Calculated properties

- FeTiN (P4/nmm): GGA-PBEsol polycrystalline transverse sound velocity 4.728 km s⁻¹, Debye temperature derived from elastic moduli 722.8 K